Computed values

crystal; symmetry; method; remark; energy of mixing ΔE_mix (reference states: In4TeSeS2 and Ga4TeSeS2, both in space group P3m1) [meV/atom]
In3Ga5Te2Se2S4; P3m1; PET-OMAD-S+D3(BJ) (machine-learned potential); doubtful: the cell and its end members may not have kept one structure; 27.31